Calculated properties

formula  symmetry  theory  remark  result
C3Ge3Si5Sn  Cm  r2SCAN meta-GGA  -  unit-cell volume (24 atoms) 381.1 Å³
CaSF  C2/m  HSEsol+SOC  -  conventional cell volume 218.5 Å³; number of atoms in the cell 12
CN4Nb4Ta  P3m1  MACE-MPA-0 (machine-learned potential)  -  cell volume V 110.5 Å³; number of atoms in the cell 10; volume per atom 11.05 Å³
MnCoAl4O8  F-43m  PET-OMat-S (machine-learned potential)  not the ground state  volume of the conventional unit cell 559.6 Å³; number of formula units Z 4; volume per atom 9.994 Å³
SSb2Te2  Cm  SevenNet-0+D3(BJ) (machine-learned potential)  -  cell volume V (20 atoms) 574.3 Å³
Cu2Sb2Sr  P4/nmm  r2SCAN meta-GGA  -  cell volume (Z = 2) 224.2 Å³; volume per atom 22.42 Å³
P4Se3  Pnma  PET-OMat-S+D3(BJ) (machine-learned potential)  -  cell volume V 688.9 Å³; number of formula units Z 4; volume per atom 24.61 Å³
Co2NiSi2  Pmma  r2SCAN meta-GGA  -  unit cell volume 112.8 Å³; number of atoms in the cell 10; volume per atom 11.28 Å³
Mg4N4Ti  P-43m  DFT (PBEsol)  -  unit cell volume 111.1 Å³; number of atoms in the cell 9
RbSbSn  P63mc  r2SCAN meta-GGA  -  cell volume (6 atoms) 235.1 Å³; volume per atom 39.18 Å³
AlCuLu  P63/mmc  HISS+SOC  -  unit cell volume 112.6 Å³; number of formula units Z 2
Cd2Mg3O5  I-4m2  DFT (PBE)  -  conventional cell volume (20 atoms) 284.8 Å³